Calculations on LiYS2 (P-3m1) with SCAN yield a calculated band gap of 2.4 eV.
With r2SCAN meta-GGA, we obtain for HfTiS4 (hafnium titanium sulfide) (Pmn2_1, no. 31) a calculated band gap of 0.7 eV.
With HLE17, we obtain for the (110) surface of CrNi4 (I4/m) (3.9 Å film) a calculated band gap of 0.0 eV.
Calculations on CClF3 (Cmc2_1, no. 36) with HSE06 hybrid DFT yield a calculated band gap of 8.4 eV.
With r2SCAN+rVV10, we obtain for SrCu (P63/mmc) a calculated band gap of 0.0 eV.
With HSE06 hybrid DFT, we obtain for RbTl3Ce2S6 (rubidium thallium cerium sulfide) (C2/m, no. 12) a calculated band gap of 1.2 eV.
Calculations on Ca2AlOsO6 (P21/c) with HSE06 hybrid DFT yield a calculated band gap of 2.1 eV.
With HSE06 hybrid DFT, we obtain for Cu2TeSe3 (Cc, no. 9) a calculated band gap of 1.1 eV.
Calculations on Li2CaSiSe4 (I-42m, no. 121) with HSE06 hybrid DFT yield a calculated band gap of 2.7 eV.
Calculations on Sc2MoC3 (scandium molybdenum carbide) (Pbam, no. 55) with HSE06 hybrid DFT yield a calculated band gap of 0.0 eV.
With HSE06 hybrid DFT, we obtain for NdErSe3 (neodymium erbium selenide) (Cmcm, no. 63) (remark: 4f levels left out) a calculated band gap of 1.1 eV.
Calculations on TlUVO6 (thallium uranium vanadium oxide) (C2, no. 5) with r2SCAN meta-GGA yield a calculated band gap of 2.5 eV.